DFT results

Calculations on Cl₈CsH₂W (P-1, #2) with r2SCAN+U+rVV10 yield a formation energy of -1.11 eV/atom.

With r2SCAN+rVV10, we obtain for C₁₅H₁₃MnNO₅ (P-1, #2) a formation energy of -0.34 eV/atom.

With r²SCAN, we obtain for strontium nickel germanide (SrNi₄Ge₆) (I-42m, #121) a formation energy of -0.23 eV/atom.

Calculations on titanium niobium selenide (Ti₂NbSe₄) (C2/m, #12) with r²SCAN yield a formation energy of -1.19 eV/atom.

With r2SCAN+rVV10, we obtain for silver tin chloride (AgSn₃Cl₇) (P2₁, #4) a formation energy of -1.07 eV/atom.

Calculations on Sn3Br2I4 (P-3m1) with r2SCAN+rVV10 yield a formation energy of -0.85 eV/atom.

Calculations on calcium palladium gold antimonide (Ca₂Pd₃AuSb₄) (P-4m2, #115) with r²SCAN yield a formation energy of -0.69 eV/atom.

With r²SCAN, we obtain for ScNiRh intermetallic (Imma, #74) a formation energy of -0.64 eV/atom.